Simulation summary

YCuSi in P63/mmc by PBEsol => B<sub>0</sub> 104 GPa